DFT results

Zr3Hf2S7Se3 [P3m1] / r²SCAN+D3(BJ) / theoretical band gap 0.42 eV
AgTe3 [I4/mmm] / r²SCAN+rVV10 / average net Bader charge per Ag atom 0.22 e / average net Bader charge per Te atom -0.07 e